Within DFT (r2SCAN), monoclinic RhCaF6 [C2/m] is found to have a Neel temperature of 1.6 K, a mean field temperature of 4.7 K and a Curie Weiss temperature of -3.5 K.